Computed values

* MnFe4Al8 in I-42m: r²SCAN heat of formation -0.23 eV/atom
* Nb2In7C in R-3m: GGA-PBEsol heat of formation -0.16 eV/atom
* Pr4Sc3Rh5O18 in P21: r²SCAN heat of formation -2.55 eV/atom
* Lu2HgTiO6 in R3: r²SCAN heat of formation -2.98 eV/atom
* YTh2Mg3 in P-3m1: r²SCAN heat of formation 0.01 eV/atom
* cubic antiperovskite Sr3SbN: r2SCAN+rVV10 heat of formation -1.17 eV/atom
* ZrTaCAs in P-3m1: r²SCAN heat of formation -0.94 eV/atom
* Tb5Ga3 in I4/mcm: r²SCAN heat of formation -0.59 eV/atom
* FeCo2B in Pnma: r²SCAN heat of formation -0.18 eV/atom
* Ir3Pd2Si3 in Pbam: GGA-PBE heat of formation -0.49 eV/atom
* TlGaF4 in I4/mcm: r2SCAN+rVV10 heat of formation -2.66 eV/atom
* Na3VCl6 in P2_1/c: r²SCAN heat of formation -1.90 eV/atom
* MgGa2Ge2O8 in Cmce: HSE heat of formation -1.96 eV/atom
* LiSrLaNb3O9 in P3m1: SevenNet-0 (machine-learned potential) heat of formation -2.68 eV/atom
* BiInO3 in R-3: r²SCAN heat of formation -1.49 eV/atom
* Ta2NbN5 in C2/m: r²SCAN heat of formation -1.07 eV/atom